Calculations on Ti$_{7}$LaO$_{12}$ (P1) with r2SCAN+U yield a computed bandgap of 0.74 eV.
Calculations on LaAgMg3In2 (P-4m2) with PBEsol+D3(BJ) yield a computed bandgap of 0.00 eV.
With HSE06, we obtain for LaLuScCd3 (I4/mmm) (on the lattice of LaLuScAg3) a computed bandgap of 0.00 eV.
Calculations on yttrium selenide fluoride (Cmcm) with r2SCAN yield a computed bandgap of 2.84 eV.
Calculations on Sr$_{3}$Se$_{2}$S (P$\bar{3}$m1) with HSE06 yield a computed bandgap of 3.11 eV.
Calculations on the (110) facet of Zn$_{3}$Pd$_{2}$Ti (P4mm) (thickness t = 9.0 Å) with HSE06 yield a computed bandgap of 0.00 eV.
With r2SCAN, we obtain for NiSc$_{2}$Si$_{6}$ (Cmmm) a computed bandgap of 0.00 eV.
Calculations on Co$_{2}$K$_{3}$Cl$_{8}$ (P$\bar{1}$) with HSE06 yield a computed bandgap of 0.13 eV.
Calculations on KSb5S8 (Pc) (on the r2SCAN+rVV10 structure) with LAK (remark: it relaxed far from the starting structure) yield a computed bandgap of 1.99 eV. Measurements on KSb5S8 (Pc) find an optical gap of 1.82 eV (crystalline).
With HSE06, we obtain for LiSr2AtO6 (C2/m) a computed bandgap of 2.80 eV.
With HSEsol, we obtain for ordered Hf$_{0.5}$Ti$_{0.5}$O$_{2}$ (P2/c) (in the HfZrO$_{4}$ lattice) a computed bandgap of 4.07 eV. When Hf0.5Ti0.5O2 (orthorhombic, Pbcn) is measured, the optical gap is 3.42 eV (nanostructure, nanocrystalline sputtered film, allowed indirect transition, optical transmission).
With HSE06, we obtain for cadmium hafnate (R$\bar{3}$) a computed bandgap of 4.59 eV.
Calculations on tetragonal scheelite bismuth orthovanadate (I4$_{1}$/a) (-1.5% isotropic strain within the (110) plane) with HISS yield a computed bandgap of 3.68 eV.
With r2SCAN+rVV10, we obtain for Bi$_{3}$PbIn$_{4}$ (I4/mcm) a computed bandgap of 0.00 eV.
Calculations on VIr6Al5 (Immm) with r2SCAN yield a computed bandgap of 0.00 eV.
Calculations on SnLi$_{2}$GeBr$_{6}$ (R3) with HSE06 yield a computed bandgap of 3.64 eV.
Calculations on Cs2SbOF5 (Cm) with an optimally tuned hybrid with spin-orbit coupling yield a computed bandgap of 6.86 eV.
With PBEsol, we obtain for Cd5S2Te3 (Imm2) a computed bandgap of 0.29 eV.
With HSE06, we obtain for CdK$_{2}$I$_{2}$Br$_{2}$ (Ama2) a computed bandgap of 4.26 eV.
Calculations on Au$_{2}$MgGeS$_{2}$Se$_{2}$ (C2) with HSE12 yield a computed bandgap of 2.22 eV.
Calculations on LaFCl$_{2}$ (R3m) with HSE06+D3(BJ) yield a computed bandgap of 5.81 eV.
With HSE06, we obtain for lithium fluorosilicate (P$\bar{3}$1m) a computed bandgap of 11.22 eV.
With HSE06, we obtain for C$_{14}$H$_{32}$Cl$_{8}$Fe$_{2}$N$_{4}$O$_{6}$ (P$\bar{1}$) a computed bandgap of 3.41 eV.
Calculations on CdIrBr6 (C2/m) with HSE06 yield a computed bandgap of 1.11 eV.